Calculated properties

Task: estimate the GFN1-xTB (tight binding) result for InGa4AlP6 (Pmm2).
Answer: mean atomic volume 22.7 A^3/atom

Task: estimate the r²SCAN result for Ca4Cu2Au5 (P2/m).
Answer: optical absorption per unit volume of a small spherical particle in water between 400 and 700 nm 24 μm²/μm³ and optical absorption per unit volume of a small spherical particle in water between 700 and 1350 nm 10 μm²/μm³